Simulation summary

compound; space group; theory; remark; result
LiGaTiO4; Imma; r2SCAN+U; -; volume of the unit cell (Z = 4) 289.2 Å³
Ga₅V₂; P4/mbm; r2SCAN+rVV10; -; "unit-cell volume 213.9 Å³; number of formula units Z 2"
rock-salt InP; Fm3̄m; r2SCAN-L; -; unit cell volume (Z = 4) 167.4 Å³
Mg₅HgSe₄Te₂; P3m1; WC; -; unit cell volume (Z = 1) 348.8 Å³
SnCu₂Ni; Amm2; HSE06; -; "conventional cell volume 218.7 Å³; number of atoms in the cell 16"
SiO2; P6222; SCAN+rVV10; -; "unit cell volume (Z = 3) 122.0 Å³; volume per atom 13.55 Å³"
rock-salt GeSe; Fm-3m; r2SCAN; -; "unit-cell volume 176.2 Å³; number of atoms in the cell 8"
Fe₂PbS₄; I4/m; SevenNet-l3i5 (machine-learned potential); doubtful: it relaxed to a cell whose proportions differ from the given one's by over 8%; "cell volume (14 atoms) 288.1 Å³; volume per atom 20.58 Å³"
InAuPd₃; C2/c; PBEsol; -; "volume of the unit cell 318.3 Å³; number of atoms in the cell 20"
Pd₉Co₄Fe₃Ta₂; P4/mmm; r2SCAN; -; unit cell volume (18 atoms) 248.8 Å³
In₆Te₃SeS₄; P1; PBEsol; -; "unit cell volume 353.1 Å³; number of formula units Z 1"
wurtzite MgO; P6₃mc; PBE+D3(BJ); -; "volume of the unit cell 47.37 Å³; number of atoms in the cell 4"
Al₆Cu₃Ru; P3m1; LAK; doubtful: the cell isn't fully relaxed; unit cell volume (Z = 1) 152.1 Å³
Si₅Se₆S₄; I4̄; r2SCAN; -; "unit cell volume 1087 Å³; number of atoms in the cell 30"
antiperovskite Mg₃NAs; -; MS-B86bl; -; "cell volume V (5 atoms) 76.25 Å³; volume per atom 15.25 Å³"
Pb₂NaSbTe₄; Cmmm; r2SCAN+rVV10; -; "unit-cell volume 527.5 Å³; number of atoms in the cell 16"
CdCuSe₂; R3m; PET-OMat-S (machine-learned potential); -; "unit cell volume (hexagonal axes, Z = 3) 298.3 Å³; volume per atom 24.86 Å³"
gamma-TiH; P4₂/mmc; r2SCAN; -; "unit cell volume 39.56 Å³; number of formula units Z 2; volume per atom 9.890 Å³"
Zn₃LaP₃; P6₃/mmc; PBE; -; "cell volume V 290.9 Å³; number of formula units Z 2"
GeHf₅N₈; F4̄3m; PBEsol; -; "unit cell volume 698.2 Å³; number of atoms in the cell 56; volume per atom 12.47 Å³"
Cs2MgPbAs2; P-4m2; r2SCAN; -; conventional cell volume (Z = 1) 211.0 Å³
Y₃BePS₄; P4̄3m; PBE; -; "unit cell volume 202.7 Å³; number of formula units Z 1"
ferroelectric NbLiO₃; R3c; PBEsol; -; "unit-cell volume (hexagonal axes) 314.4 Å³; number of atoms in the cell 30; volume per atom 10.48 Å³"
ScAgS₂; R3̄m; r2SCAN; -; "volume of the unit cell (hexagonal axes) 233.2 Å³; number of atoms in the cell 12"